{"formula": "Cs2LiSbCl6", "sg": "Fm-3m", "xc": "r²SCAN+rVV10 shifted to the HSE06 gap", "long-wavelength index of refraction": 1.92, "ε_inf": 3.67, "real refractive index (589 nm)": 1.98, "V-number": 18, "direct absorption onset at α = 1 μm⁻¹ [eV]": 4.15, "computed excess of the optical onset over the energy gap [eV]": 0.42}
{"formula": "V4InC2As", "sg": "P-6m2", "xc": "r2SCAN", "shear modulus of elasticity [GPa]": 113, "Young modulus [GPa]": 275, "lateral contraction ratio ν": 0.21, "theoretical density [g/cm³]": 6.90, "bulk modulus (K) [GPa]": 159, "Ranganathan–Ostoja-Starzewski anisotropy index": 0.16}
{"formula": "ScRuIrGa", "sg": "Pmmm", "xc": "r2SCAN", "remark": "metallic, and in good metals electrons carry most of the heat", "ratio of bulk modulus to shear modulus": 2.28, "longitudinal speed of sound [km s⁻¹]": 5.24, "transverse acoustic velocity [km s⁻¹]": 2.76, "average acoustic velocity [km s⁻¹]": 3.08, "Debye temperature [K]": 373, "minimum lattice contribution to the thermal conductivity [W m⁻¹ K⁻¹]": 0.99}
{"formula": "Cs2TlBiCl6", "sg": "P2_1/c", "xc": "r²SCAN+rVV10", "E_above_hull [meV atom⁻¹]": 16, "cohesive energy per atom [eV/atom]": 3.16, "theoretical density [g/cm³]": 4.21, "SOC-corrected formation energy [eV/atom]": -1.667}
{"formula": "CeNi9Si2", "sg": "I41/amd", "xc": "r2SCAN", "CIELAB lightness L*": 85, "CIELAB a*": -1, "CIELAB b*": 4, "chroma in the CIE L*a*b* colour space": 5}
{"formula": "NbIr", "sg": "Pmma", "xc": "r²SCAN+SOC", "density of states within about 0.4 eV of the Fermi energy [states/eV per atom]": 0.849}
{"formula": "AlCrV2O6", "sg": "R3", "xc": "r²SCAN + SOC", "spin magnetization μ₀M [T]": 0.12}
{"formula": "SrMnF4", "sg": "I4_1/a", "xc": "r²SCAN+U", "number of 3d electrons per manganese atom in filled states": 5.1, "centroid of the occupied Mn 3d PDOS (E_VBM = 0) [eV]": -1.27, "number of 2p electrons per fluorine atom in filled states": 5.8, "centroid of the occupied F 2p PDOS (E_VBM = 0) [eV]": -3.36}
{"formula": "ScPt3Al2", "sg": "P4/mmm", "xc": "r2SCAN", "volume per atom [Å^3/atom]": 15.4}
{"formula": "NaLaNb4O12", "sg": "I4/mmm", "xc": "r²SCAN shifted to the HSE06 gap", "long-wavelength index of refraction": 2.22, "ε_inf": 4.94, "real refractive index (589 nm)": 2.31, "birefringence in the long-wavelength limit": 0.003, "refractive-index anisotropy at 589 nm": 0.001, "V-number": 18}
{"formula": "SrYAuSi3", "sg": "Fmmm", "xc": "r2SCAN", "shear modulus of elasticity [GPa]": 56.6, "Young modulus [GPa]": 140, "lateral contraction ratio ν": 0.23, "theoretical density [g/cm³]": 5.90, "bulk modulus (K) [GPa]": 82.8, "Ranganathan–Ostoja-Starzewski anisotropy index": 0.32}
{"formula": "Li4TaNb3O12", "sg": "R3", "case": "Ti dopant on a Nb site, site 3a at 0 0 0.86", "xc": "r²SCAN with HSE06 band edges", "photoluminescence linewidth at room temperature for recombination of a conduction-band electron with the defect in charge state 0 [eV]": 0.72}
{"formula": "Y6PtTe3S2", "sg": "C2/m", "xc": "r²SCAN+rVV10", "average Bader volume of Y [Å3]": 16.1, "average Bader volume of Pt [Å3]": 37.5, "average Bader volume of Te [Å3]": 39.3, "average Bader volume of S [Å3]": 28.9}
{"formula": "HfTaVC2 (11-20) surface", "sg": "R3m", "case": "9.3 Å film", "xc": "r2SCAN", "workfunction [eV]": 3.29}
{"formula": "CaZnBr4", "sg": "Cmcm", "xc": "r²SCAN+rVV10 shifted to the HSE06 gap", "direct absorption onset at α = 1 μm⁻¹ [eV]": 4.78, "computed excess of the optical onset over the energy gap [eV]": 0.16, "direct absorption onset at α = 10 μm⁻¹ [eV]": 5.74, "absorption coefficient at 589 nm from direct transitions [per μm]": 0.00, "ideal solar conversion efficiency of a 0.5 micron thick PV cell without phonon-assisted absorption [%]": 0.0}
{"formula": "Cu4HfTe4", "sg": "I-42m", "case": "at 300 K", "xc": "r²SCAN+rVV10", "κ_lat (a axis) [W m⁻¹ K⁻¹]": 3.8, "lattice thermal conductivity κl in the b direction [W m⁻¹ K⁻¹]": 3.8, "lattice thermal conductivity along [001] [W m⁻¹ K⁻¹]": 3.2}